Simulation summary

r2SCAN run on ZrSi2-type HfGe2, (010)-oriented surface finished: surface energy per unit area = 1.30 J m⁻²
r2SCAN run on TaBeSi (space group P6_3/mmc) finished: rigidity modulus = 127 GPa, Young's modulus = 313 GPa
r2SCAN+U run on Ca2EuCu2O4Cl2 (space group I4/mmm) finished: computed band gap Eg = 0.00 eV
r2SCAN+rVV10 with HSE06 band edges run on bilayer with PbFI on top of WSe2 (remark: this method failed a lab check: barrier for holes) finished: valence band offset of WSe2 with respect to PbFI = 1.719 eV